crystal; symmetry; theory; unit-cell volume [Å³]; number of formula units Z; volume per atom [Å³]
Zn6TeS4Se; Cm; DFT-PBEsol; 504.0; 2; 21.00